Calculated properties

| compound | space group | theory | net magnetic moment [μB/atom] |
|---|---|---|---|
| B1 La1 Si2 Tc2 | P4/mmm | DFT (r2SCAN) | 0.00 |
| intermetallic Sr$_{6}$NiZn$_{3}$ | C2/m | DFT (r2SCAN) | 0.00 |
| strontium disilicide | P-3m1 | DFT (r2SCAN) | 0.00 |
| PTeO4F | Ima2 | r2SCAN+rVV10 | 0.00 |
| sodium polonide | Fm-3m | r2SCAN+rVV10 | 0.00 |
| CsCoS$_{2}$ (cesium cobalt sulfide) | I-42d | DFT (r2SCAN) | 0.00 |
| rubidium monophosphide | P2$_{1}$2$_{1}$2$_{1}$ | DFT (r2SCAN) | 0.00 |
| CsTlO2 | R-3m | r2SCAN+rVV10 | 0.00 |